Simulation summary

At the r2SCAN+rVV10 level, Se$_5$Sn$_5$Te in #12 shows a L* (CIELAB colour) of 80, a CIELAB a* (+ red, − green) of -4, a b* value of 0.00 and a colour coordinate C* (CIELAB) of 4.

According to r2SCAN meta-GGA, Ba2InGe2 in C2/m has a calculated E$_g$ of 0.00 eV.

According to r2SCAN+SOC, electrons as charge carriers in AgMgGaSe$_3$ (silver magnesium gallium selenide) in #8 (remark: The undoped crystal's own electrons and holes change the coefficient by 10 μV/K or more up to 10¹⁸ per cm³ at 900 K, and the second set's often at heavier doping and lower temperature too. Those values hang on the gap, and on giving electrons and holes the same relaxation time. r2SCAN usually makes a gap too narrow. HSE06 gives these bands a gap of 1.30 eV) has a max. power factor/τ (T = 300 K) of 1.6 ×10¹⁰ W/(m K² s), a max. power factor/τ (T = 600 K) of 8.9 ×10¹⁰ W/(m K² s) and a max. power factor/τ (T = 900 K) of 21 ×10¹⁰ W/(m K² s).

At the r2SCAN shifted to the HSE06 gap level, GaCr$_5$S$_8$ (gallium chromium sulfide) in #8 shows a long-wavelength limit of the optical refractive index n$_∞$ of 3.01, a high-frequency dielectric constant ε$_∞$ of 9.04, a refractive index at 589 nm of 3.50, a birefringence in the long-wavelength limit of 0.164, a Δn(589 nm) of 0.292 and a direct-transition absorption onset at α = 1 × 10⁴ cm⁻¹ of 2.33 eV.

According to r2SCAN meta-GGA, NbAs (niobium arsenide) in #109 has a vibrational contribution to the free energy at 50 K of 38 meV per atom, a vibrational contribution to the free energy at 100 K of 36 meV per atom, a vibrational contribution to the free energy at 200 K of 23 meV per atom, a vibrational contribution to the free energy at 298 K of -1 meV per atom, a vibrational contribution to the free energy at 600 K of -116 meV per atom and a vibrational contribution to the free energy at 1000 K of -327 meV per atom.

According to r2SCAN meta-GGA, Mg3Ga2Se6 in R3 has a n (E ⊥ c) of 2.293 and a refractive index n$_c$ (E ∥ c) of 2.277.

At the r2SCAN with HSE06 band edges level, oxygen-site chlorine in InO$_4$V-V (4g site at (0.25, 0.12, 0.61)) (remark: further charges may be stable) shows a full width at half maximum of the emission band at 300 K for hole capture at charge 0 of 0.51 eV.

According to r2SCAN meta-GGA, MgNiSi2 in P21/m has an occupation n_3d per Ni atom of 9.0, a DOS-weighted average of E − E$_F$ over occupied Ni 3d states of -2.70 eV, an occupation n_3p per Si atom of 3.2 and a DOS-weighted average of E − E$_F$ over occupied Si 3p states of -4.16 eV.

At the r2SCAN meta-GGA level, BiMgF$_5$ (bismuth magnesium fluoride) in #15 shows a calculated E$_g$ of 5.57 eV.

At the r2SCAN meta-GGA level, CaAg$_4$In$_6$ intermetallic in #121 shows a L* (CIELAB colour) of 88, a CIELAB a* (+ red, − green) of 0.00, a b* value of 1 and a colour coordinate C* (CIELAB) of 1.

At the r2SCAN+U shifted to the HSE06 gap level, Li2MnIrO6 in C2 shows a calculated energy difference ΔE (absorption onset minus band gap) of 0.14 eV, a direct-transition absorption onset at α = 10 × 10⁴ cm⁻¹ of 2.58 eV, a coefficient of direct absorption for 589 nm light of 7.3 per μm and a photovoltaic efficiency limit of a 0.5 μm film from direct optical transitions of 20.9 %.

According to r2SCAN meta-GGA, Ca$_2$IrCuAl intermetallic in #44 has an orbital-resolved DOS at E$_F$ for Ca 3d (eV⁻¹ per Ca atom) of 0.26, an orbital-resolved DOS at E$_F$ for Ir 5d (eV⁻¹ per Ir atom) of 0.36, an orbital-resolved DOS at E$_F$ for Cu 3d (eV⁻¹ per Cu atom) of 0.068 and an orbital-resolved DOS at E$_F$ for Al 3p (eV⁻¹ per Al atom) of 0.66.

According to r2SCAN+rVV10, BiInS2 in P3m1 has a volume of 29.4 Å3/atom.

At the HSE06, as a correction to r2SCAN level, a (10$\bar{1}$) slab of Cs$_2$NaVO$_4$ (cesium sodium vanadium oxide) in #11 shows a surface HSE06 ionisation potential (IP) of 5.03 eV and a surface EA (HSE06) of -0.54 eV.

At the r2SCAN meta-GGA level, Sc$_3$InO (scandium indium oxide) in #47 shows a volume of 18.0 Å3/atom.

According to HSE06 hybrid DFT, the random-alloy phase of AlNb$_x$Ta$_{1-x}$O$_4$ (x = 0.75) in #12 has a calculated E$_g$ of 5.19 eV.

At the r2SCAN meta-GGA level, Cs$_2$NaAlH$_6$ (cesium sodium aluminum hydride) in #166 shows a main component V$_{zz}$ of the EFG tensor at Na of -0.38 ×10²¹ V/m², a Na-site field-gradient asymmetry parameter of 0.00, an absolute value of the nuclear quadrupole coupling constant of sodium of 0.952 MHz and a max. NQR freq. (Na) of 0.476 MHz.

At the r2SCAN+rVV10 level, AgInSeTe in #160 shows a N(E$_F$) including spin-orbit coupling of 0.17 per eV per atom.

According to r2SCAN meta-GGA, Ni$_2$CrSe$_4$ (nickel chromium selenide) in #74 has a largest local moment of 2.75 μ_B, a magnetic polarization J of 0.21 T, an absolute DOS spin polarization at E$_F$ of 56 % and an energy of the lowest non-ferromagnetic order relative to the ferromagnetic state of 18 meV per magnetic atom.

At the r2SCAN meta-GGA level, scheelite-type CsTcO4 in I41/a shows an electron effective mass in the ab plane of 3.9 mₑ and an electron effective mass along [001] of 8.5 mₑ.

At the r2SCAN meta-GGA level, Br$_5$K$_2$P in #107 shows a lowest q = 0 optical phonon frequency ν$_{opt}$ (minus sign if imaginary) of 20.83 1/cm, a one-third of the trace of the high-frequency dielectric tensor of 3.427, an orientationally averaged refractive index in the long-wavelength limit of 1.851 and an optical anisotropy Δn (n$_e$ − n$_o$) of -0.242.

At the r2SCAN+rVV10 with HSE06 band edges level, cubic RuAl(110)/monoclinic SrAl$_4$O$_7$(001) (remark: this method failed a lab check: a barrier's change between two metals on one substrate) shows a Schottky barrier height for electrons of 2.15 eV and a Schottky barrier height for holes of 3.44 eV.

According to r2SCAN+rVV10 shifted to the HSE06 gap, WTe$_2$ (tungsten telluride) in #187 has a n$_{⊥c}$ (λ = 589 nm) of 4.91 and a real part of the refractive index for E ∥ c at 589 nm of 3.25.

According to rev-vdW-DF2, a sheet of PbZnSe2 (two layers, turned 180°, Se over a hollow) has an electronic DOS in a window of about ±0.2 eV centered on the Fermi energy of 0.411 states/eV per atom and a binding energy per unit area between the two layers of 0.519 J/m^2.

According to r2SCAN+rVV10 with HSE06 band edges, the cubic GaN(110)/cubic RbCl(100) interface has a hole barrier from the film into the substrate of 2.27 eV and an electron barrier from the substrate into the film of -1.02 eV.

According to HSE06 hybrid DFT, PtGe$_2$ (platinum germanide) in #225 (remark: doubtful) has an electronic DOS in a window of about ±0.4 eV centered on the Fermi energy of 0.298 states/eV per atom.

According to HSE06 hybrid DFT, CdPbBr$_6$ (cadmium lead bromide) in #148 has a calculated E$_g$ of 1.16 eV.

At the r2SCAN+rVV10 level, Cu$_4$CrSe$_5$ (copper chromium selenide) in #164 (remark: the magnetic order is undecided) shows a net magnetic moment μ of 0.25 μB/atom.

At the r2SCAN+U level, BMnNaO$_3$ in #15 shows a main component V$_{zz}$ of the EFG tensor at Na of 1.11 ×10²¹ V/m², a Na-site field-gradient asymmetry parameter of 0.19, an absolute value of the nuclear quadrupole coupling constant of sodium of 2.78 MHz, a max. NQR freq. (Na) of 1.40 MHz, a main component V$_{zz}$ of the EFG tensor at Mn of -2.22 ×10²¹ V/m² and a Mn-site field-gradient asymmetry parameter of 0.81.

At the r2SCAN+rVV10 level, ordered Rb$_{0.75}$Na$_{0.25}$ in #194 shows a mass per unit volume of 1.55 g/cc, an E$_{hull}$ (compound itself excluded from the hull) of 21 meV per atom, a cohesive energy per atom of 0.89 eV per atom and a D(E$_F$) of 0.76 per eV per atom.

According to SevenNet-0 (machine-learned potential), Ti$_{10}$PbSi (titanium lead silicide) in #12 (remark: doubtful: it relaxed to a cell whose proportions differ from the given one's by over 8%) has a lowest q = 0 optical phonon frequency ν$_{opt}$ (minus sign if imaginary) of 70.21 1/cm.

At the r2SCAN+rVV10 level, ordered Cs$_{0.75}$K$_{0.25}$S in #71 shows an occupation n_5p per Cs atom of 6.0, a DOS-weighted average of E − E$_{VBM}$ over occupied Cs 5p states of -8.50 eV, an occupation n_3p per K atom of 6.0, a DOS-weighted average of E − E$_{VBM}$ over occupied K 3p states of -14.33 eV, an occupation n_3p per S atom of 4.9 and a DOS-weighted average of E − E$_{VBM}$ over occupied S 3p states of -2.09 eV.